DFT results

Q: What does HSE06 give for monoclinic C<sub>9</sub>H<sub>14</sub>Cl<sub>2</sub>OTi (space group P2<sub>1</sub>)?
A: The computed smallest valence-to-conduction band separation at the same k-point is 3.99 eV and the bandgap calculated with spin–orbit coupling (SOC) is 3.93 eV.

Q: What does r2SCAN give for rhombohedral BaLaO<sub>2</sub> (space group R-3m)?
A: The ΔE<sub>f</sub> is -2.94 eV/atom.

Q: What does r2SCAN with HSE06 band edges give for the V<sub>P</sub> defect in triclinic RuP<sub>3</sub> (space group P-1) (site 2i at 0.16 0.78 0.34, in the growth that favours it most) (remark: further charges may be stable)?
A: The charge-state +1 formation energy (E<sub>F</sub> at the VB maximum) is 2.22 eV, the charge-state 0 formation energy (E<sub>F</sub> at the VB maximum) is 3.24 eV, the charge-state -1 formation energy (E<sub>F</sub> at the VB maximum) is 4.51 eV and the charge-state -2 formation energy (E<sub>F</sub> at the VB maximum) is 6.13 eV.

Q: What does r2SCAN give for Rh4SnAs3 (space group Pm)?
A: The plasma energy ħω_p is 2.77 eV, the v<sub>F</sub>,rms is 3.30 ×10⁵ m/s, the electrical resistivity times electron MFP is 24.9 ×10⁻¹⁶ Ω m², the lowest Drude plasma frequency is 2.15 eV, the largest intraband plasma frequency is 3.26 eV and the best-axis ρλ is 20.0 ×10⁻¹⁶ Ω m².

Q: What does LDA give for tetragonal CoPt<sub>2</sub>Zn (space group P4mm)?
A: The cell volume per atom is 13.1 Å³ per atom.

Q: What does r2SCAN give for orthorhombic BiP<sub>3</sub>O<sub>9</sub> (space group C222<sub>1</sub>)?
A: The O 2p PDOS per atom integrated over occupied states is 5.0 and the occupied O 2p band centre relative to the VBM is -2.87 eV.

Task: estimate the r2SCAN + spin-orbit coupling result for p-type carriers in trigonal Sr<sub>3</sub>MgSb<sub>2</sub>O<sub>9</sub> (space group P-3m1).
Answer: S at carrier concentration 1e+18 cm⁻³ and T = 900 K 832 μV/K, S at carrier concentration 1e+19 cm⁻³ and T = 900 K 634 μV/K, S at carrier concentration 1e+20 cm⁻³ and T = 900 K 435 μV/K and S at carrier concentration 1e+21 cm⁻³ and T = 900 K 238 μV/K

Q: What does HSE06 give for rhombohedral SrCa<sub>2</sub>Zn<sub>2</sub>Ga<sub>7</sub> (space group R-3m)?
A: The DOS near E<sub>F</sub> (about ±0.4 eV) is 0.297 states/eV per atom and the energy of mixing ΔE<sub>mix</sub> (reference states: SrCa<sub>2</sub>Zn<sub>9</sub> and SrCa<sub>2</sub>Ga<sub>9</sub>, both in space group R-3m) is -48.75 meV per atom.

Q: What does r2SCAN+rVV10 with HSE06 band edges give for tetragonal SrO<sub>2</sub> (001)/cubic In<sub>2</sub>O<sub>3</sub> (100)?
A: The valence band lineup (film measured from the substrate) is 0.36 eV and the conduction band lineup (film measured from the substrate) is 2.46 eV.

Q: What does MACE-MPA-0 (machine-learned potential) give for rhombohedral BaPdAgIn (space group R3m)?
A: The lowest ω<sub>opt</sub>(Γ) (< 0 if imaginary) is 47.04 cm-1.

Q: What does r2SCAN give for Ru(TeO3)2 (space group P21/c)?
A: The bulk modulus is 32 GPa.

Task: estimate the r2SCAN result for tetragonal CaRh<sub>5</sub>P<sub>3</sub> (space group P4/nmm).
Answer: density 7.73 g/cc, crystal binding energy relative to isolated atoms 5.29 eV/atom and DOS at the Fermi level 0.27 per eV per atom